1. ZnHg3S3Se (P3m1, No. 156), constrained to the Cd3ZnS3Se lattice: r2SCAN softest optical mode frequency at q = 0 (negative if unstable) 10.86 cm^-1
2. LiMgP (P4/nmm, No. 129): HSE06 softest optical mode frequency at q = 0 (negative if unstable) 165.7 cm^-1
3. GaAu3Ca2 (Pmm2, No. 25): HSE06 softest optical mode frequency at q = 0 (negative if unstable) 44.62 cm^-1
4. hexagonal CdS, +1% strain applied along the [0001] axis: r2SCAN+D3(BJ)-ATM softest optical mode frequency at q = 0 (negative if unstable) 41.27 cm^-1, ε_∞ (isotropic average) 5.398, zero-frequency electronic refractive index (directional average) 2.323 [observed: unstrained CdS (wurtzite, P63mc): electronic permittivity = 5.4, refractive index = 2.506 (at 589 nm, 293 K)]
5. PdLa2Mg2 (I4/mmm, No. 139), +3% equibiaxial strain in (001), other strain components zero: PET-MAD-S 1.6 (machine-learned potential) softest optical mode frequency at q = 0 (negative if unstable) 27.83 cm^-1
6. KHBr2 (I4/mcm, No. 140): SevenNet-0 (machine-learned potential) softest optical mode frequency at q = 0 (negative if unstable) -662.9 cm^-1
7. Cs3KO8 (C2): SevenNet-l3i5 (machine-learned potential) softest optical mode frequency at q = 0 (negative if unstable) 35.25 cm^-1
8. Pt6SrB2 (P6/mmm, No. 191): PBEsol softest optical mode frequency at q = 0 (negative if unstable) 84.51 cm^-1, phonon-limited basal-plane resistivity at 300 K 8.516 micro-ohm cm, phonon-induced electrical resistivity in the c direction at 300 K 7.066 micro-ohm cm, e-ph coupling constant 0.188, electron MFP at 300 K 19.32 nm
9. AlPd3WMo2Ge2 (Pm, No. 6): SevenNet-0 (machine-learned potential) softest optical mode frequency at q = 0 (negative if unstable) 38.19 cm^-1
10. BiLaCa2O6 (C2/m, No. 12): PBEsol softest optical mode frequency at q = 0 (negative if unstable) -32.50 cm^-1, ε_∞ (isotropic average) 4.658, zero-frequency electronic refractive index (directional average) 2.158
11. Rh5Ni (P4/mmm), +1% uniaxial strain along [001]: r2SCAN softest optical mode frequency at q = 0 (negative if unstable) 95.67 cm^-1
12. CdInLa2 (P4/mmm, No. 123): PBEsol softest optical mode frequency at q = 0 (negative if unstable) 76.64 cm^-1
13. TaIr (Cmcm): MACE-MPA-0 (machine-learned potential) softest optical mode frequency at q = 0 (negative if unstable) 74.83 cm^-1
14. CsRbTe2 (Pmc21), +2% biaxial strain in the (001) plane, other dimensions held: r2SCAN softest optical mode frequency at q = 0 (negative if unstable) 25.81 cm^-1
15. Ge3STe2 (Cm, No. 8): PET-OMat-S (machine-learned potential) softest optical mode frequency at q = 0 (negative if unstable) 55.74 cm^-1
16. Ca2SrP2 (P-3m1, No. 164): r2SCAN softest optical mode frequency at q = 0 (negative if unstable) 107.3 cm^-1, average κ_L at 300 K 4.334 W/(m K), 300 K lattice thermal conductivity (LTC) transverse to the c axis 4.594 W/(m K), κ_L along the c axis at 300 K 3.812 W/(m K), lattice thermal conductivity (κ_xx + κ_yy + κ_zz)/3 at 300 K with one isotope per element 4.356 W/(m K)
17. AgIr2CuAl4 (P4mm): PBEsol softest optical mode frequency at q = 0 (negative if unstable) 56.71 cm^-1, phonon-limited basal-plane resistivity at 300 K 16.93 micro-ohm cm, phonon-induced electrical resistivity in the c direction at 300 K 11.31 micro-ohm cm, e-ph coupling constant 0.301, electron MFP at 300 K 14.84 nm
18. stannite SnMnCu2S4: PBEsol softest optical mode frequency at q = 0 (negative if unstable) 71.54 cm^-1
19. Al2Ni3PdTi2 (P-4m2, No. 115): PBEsol softest optical mode frequency at q = 0 (negative if unstable) 67.81 cm^-1
20. MnIrCoGe (F-43m): PET-OMat-S (machine-learned potential) softest optical mode frequency at q = 0 (negative if unstable) 165.7 cm^-1
21. AuPd2Zr (I4/mmm, No. 139), at 20 GPa: PBEsol softest optical mode frequency at q = 0 (negative if unstable) 150.0 cm^-1
22. ordered Ge0.3Si0.7 (Imm2, No. 44), +0.5% strain applied along the [010] axis: SevenNet-l3i5 (machine-learned potential) softest optical mode frequency at q = 0 (negative if unstable) 74.28 cm^-1
23. ScInAlN3 (P3m1): r2SCAN softest optical mode frequency at q = 0 (negative if unstable) 136.2 cm^-1, average κ_L at 300 K 9.061 W/(m K), 300 K lattice thermal conductivity (LTC) transverse to the c axis 9.424 W/(m K), κ_L along the c axis at 300 K 8.333 W/(m K), lattice thermal conductivity (κ_xx + κ_yy + κ_zz)/3 at 300 K with one isotope per element 9.066 W/(m K)
24. hexagonal GaInO3, biaxial ε_∥ = +1.6%, (11-20) plane: r2SCAN softest optical mode frequency at q = 0 (negative if unstable) 83.50 cm^-1, average κ_L at 300 K 19.82 W/(m K), 300 K lattice thermal conductivity (LTC) transverse to the c axis 21.35 W/(m K), κ_L along the c axis at 300 K 16.76 W/(m K), lattice thermal conductivity (κ_xx + κ_yy + κ_zz)/3 at 300 K with one isotope per element 19.91 W/(m K)